Computed values

AgAu<sub>5</sub> in P2/m was studied in HSE06, where its theoretical band gap equals 0.0 eV.
Ga<sub>2</sub>Sr<sub>2</sub>BaSi<sub>2</sub> in Immm was studied in r²SCAN, where its mean atomic volume equals 28 Å^3/atom.
TiAu2 in I4/mmm was studied in r²SCAN, where its ρ equals 14.49 g/cm3, its energy relative to competing phases equals 5 meV per atom, its cohesive energy (E<sub>coh</sub>) equals 4.33 eV atom⁻¹ and its density of states at the Fermi energy equals 0.41 per eV per atom.
rhombohedral bismuth selenide (0001) with a hexagonal titanium aluminum carbide 312 (0001) overlayer was studied in r²SCAN+rVV10, where its closest atomic contact across the interface equals 2.51 angstrom and its interface dipole barrier equals -0.347 eV.
Within r²SCAN + SOC, electrons in the conduction band of HfBaF<sub>6</sub> in Cmme is found to have a maximum S²σ/τ at 300 K of 6.2 ×10¹⁰ W/(m K² s), a maximum S²σ/τ at 600 K of 10 ×10¹⁰ W/(m K² s) and a maximum S²σ/τ at 900 K of 13 ×10¹⁰ W/(m K² s).
zinc-blende BeS was studied in the study of doping limits (r²SCAN, against HSE06's band edges), where its E<sub>CBM</sub> − E<sub>pin</sub> for n-type doping equals 0.08 eV.
Fe<sub>7</sub>Ti<sub>5</sub> in P-3m1 was studied in r²SCAN, where its number of 3d electrons per titanium atom in filled states equals 2.9, its E<sub>F</sub>-referenced center of mass of the occupied Ti 3d partial DOS equals -1.91 eV, its number of 3d electrons per iron atom in filled states equals 6.8 and its E<sub>F</sub>-referenced center of mass of the occupied Fe 3d partial DOS equals -2.63 eV.
Tl2ZnBr4 in P21/m was studied in r²SCAN+rVV10, where its effective mass of electrons equals 0.54 m_e.
Pt<sub>4</sub>Fe<sub>3</sub>Nb<sub>2</sub> in C2/m was studied in r²SCAN, where its V<sub>zz</sub>(Nb) equals 1.65 ×10²¹ V/m², its EFG asymmetry (Nb) equals 0.74, its size of the Nb NMR quadrupolar coupling C<sub>Q</sub> equals 12.7 MHz and its highest pure quadrupole resonance frequency of niobium equals 2.03 MHz.
Within RS-DDH, Na2Li2CaP2 in R-3m (-0.8% uniaxial strain along [1-100]) is found to have a theoretical band gap of 2.0 eV.
ScYLa<sub>2</sub>S<sub>6</sub> in P2<sub>1</sub>/c was studied in r²SCAN, where its 44 component of the elastic stiffness tensor in Voigt notation equals 42.8 GPa, its 55 component of the elastic stiffness tensor in Voigt notation equals 23.6 GPa, its 66 component of the elastic stiffness tensor in Voigt notation equals 40.1 GPa, its 15 component of the elastic stiffness tensor in Voigt notation equals 0.0 GPa, its 25 component of the elastic stiffness tensor in Voigt notation equals 3.3 GPa and its 35 component of the elastic stiffness tensor in Voigt notation equals -4.1 GPa.
Cu<sub>7</sub>CaO<sub>12</sub> in Im-3 was studied in r²SCAN, where its V<sub>zz</sub>(Ca) equals 0.00 ×10²¹ V/m², its V<sub>zz</sub>(O) equals -15.5 ×10²¹ V/m², its EFG asymmetry (O) equals 0.29, its size of the O NMR quadrupolar coupling C<sub>Q</sub> equals 9.58 MHz and its highest pure quadrupole resonance frequency of oxygen equals 2.83 MHz.
Y2Ir3ZnGe4 in P-4m2 was studied in r²SCAN, where its unscreened free-electron (Drude) plasma energy equals 4.27 eV, its minimum unscreened ħω_p over polarizations equals 2.55 eV, its lowest plasmon energy ħω_pl equals 17.68 eV, its −ε<sub>1</sub>/ε<sub>2</sub> at 633 nm equals 0.41, its solar absorptance α<sub>s</sub> (opaque) equals 42 % and its luminous transmittance of a 10 nm thick film equals 39 %.
Within r²SCAN+rVV10, tetragonal tungsten trioxide (001) with a monoclinic hafnium triselenide (001) overlayer is found to have a work of separation of 0.211 J/m^2, a closest atomic contact across the interface of 3.06 angstrom and an interface dipole barrier of -0.995 eV.
Within r²SCAN+U+rVV10 shifted to the HSE06 gap, C<sub>2</sub>H<sub>6</sub>CoO<sub>6</sub> in P2<sub>1</sub>/c is found to have a direct absorption onset at α = 1 μm⁻¹ of 5.16 eV, a theoretical optical absorption onset relative to E<sub>g</sub> of 0.45 eV, a direct absorption onset at α = 10 μm⁻¹ of 6.29 eV, an α<sub>direct</sub> at λ = 589 nm of 0.00 per μm and a maximum theoretical PV efficiency for a 0.5-micrometer-thick absorber (direct absorption only) of 0.0 %.
Within HSE06, Rh<sub>4</sub>RuNi in Pmmm is found to have a theoretical band gap of 0.0 eV.
FeNa<sub>4</sub>Cl<sub>6</sub>F in F-43m was studied in r²SCAN+U+rVV10, where its mean-field critical temperature equals 4.7 K, its Curie–Weiss temperature equals -14 K, its energy span of the magnon dispersion equals 0.97 meV and its max. magnon speed equals 0.81 km s⁻¹.
WZnCa<sub>2</sub>N<sub>4</sub> in Pmn2<sub>1</sub> was studied in HSE06, where its theoretical band gap equals 3.4 eV.
tetragonal V2LuYSe8 in I-4 was studied in HSE12s, where its theoretical band gap equals 1.0 eV.
Cu<sub>3</sub>LaS<sub>3</sub> in P-31m was studied in r²SCAN, where its 11 component of the elastic stiffness tensor in Voigt notation equals 137 GPa, its 12 component of the elastic stiffness tensor in Voigt notation equals 53.6 GPa, its 13 component of the elastic stiffness tensor in Voigt notation equals 50.2 GPa, its 33 component of the elastic stiffness tensor in Voigt notation equals 150 GPa, its 44 component of the elastic stiffness tensor in Voigt notation equals 23.9 GPa and its 15 component of the elastic stiffness tensor in Voigt notation equals -10.3 GPa.
Zn<sub>2</sub>Ru<sub>2</sub>CaB in P4/mmm was studied in HSE06, where its formation energy equals -0.3 eV atom⁻¹.
A neutral missing gallium atom (V<sub>Ga</sub>) (site 3 of 3) in Al<sub>3</sub>Ga<sub>3</sub>N<sub>5</sub>P in Cm (36-atom cell, from the pure elements) was studied in r²SCAN, where its E<sub>f</sub> equals 6.1 eV.
Within r²SCAN, Al<sub>3</sub>CuTi<sub>12</sub> in P4/mmm is found to have a DOS(E<sub>F</sub>) of 0.88 per eV per atom.
Within r²SCAN+rVV10, C5H12N2O in P21/c is found to have a V<sub>zz</sub>(O) of -12.3 ×10²¹ V/m², an EFG asymmetry (O) of 0.98, a size of the O NMR quadrupolar coupling C<sub>Q</sub> of 7.60 MHz and a highest pure quadrupole resonance frequency of oxygen of 2.02 MHz.
Within r²SCAN+rVV10, Pu<sub>2</sub>Cs<sub>3</sub>Cl<sub>8</sub> in P-1 is found to have a density-of-states mass of conduction electrons of 7.1 m_e, an effective density of states in the conduction band at 300 K of 4.8e+20 cm^-3, an energy separation to the next conduction band of the same spin of 0.17 eV, a separation between E<sub>c</sub>↑ and E<sub>c</sub>↓ of 1.34 eV, a m<sub>dh</sub>* of 14 m_e and a 300 K effective density of valence-band states N<sub>V</sub> of 1.3e+21 cm^-3.
Within r²SCAN+rVV10, Cr<sub>8</sub>MnZn<sub>3</sub>Te<sub>16</sub> in R3m is found to have a DOS(E<sub>F</sub>) of 0.030 per eV per atom.
Ca2SnS4 in Pbam was studied in r²SCAN + SOC, where its band gap E<sub>g</sub> including spin-orbit coupling (r2SCAN) equals 1.13 eV. In the lab, Ca2SnS4 (orthorhombic) shows a band gap of 2.32 eV.
Within r²SCAN, Np<sub>2</sub>Li<sub>3</sub>KS<sub>6</sub> in C2/m is found to have a minimum Li–S interatomic distance of 2.43 angstrom, a minimum Np–S interatomic distance of 2.55 angstrom and a minimum K–S interatomic distance of 3.19 angstrom.
AuAgTi<sub>2</sub> in P4mm was studied in r²SCAN, where its optical reflectivity R at 450 nm equals 46 %, its optical reflectivity R at 550 nm equals 61 %, its optical reflectivity R at 633 nm equals 62 % and its optical reflectivity R at 650 nm equals 63 %.
Sn<sub>2</sub>Ga<sub>2</sub>Sr<sub>3</sub> in Immm was studied in r²SCAN, where its DOS(E<sub>F</sub>) equals 0.27 per eV per atom.
A random alloy of Sc1.5Ti1.5InN in Pm-3m was studied in r²SCAN, where its mean magnitude of m<sub>s</sub>(Ti) inside atomic spheres equals 0.46 μB.
Within r²SCAN, BiAg<sub>2</sub>NaBr<sub>6</sub> in R3 is found to have a formation energy of -1.0 eV atom⁻¹.